{"compound": "tetragonal Pd4Pt", "space_group": "I4/m", "method": "DFT-r2SCAN", "enthalpy of formation [eV/atom]": 0.0}